DFT results

crystal & space group & functional & result \\
\hline
CsKMoSe₄ & P2₁/m, No. 11 & r2SCAN+rVV10 & conventional cell volume (Z = 2) 464.4 Å³ \\
ThURh₂Pt₂ & P4/nmm, No. 129 & r²SCAN & unit cell volume 235.8 Å³; number of atoms in the cell 12; volume per atom 19.65 Å³ \\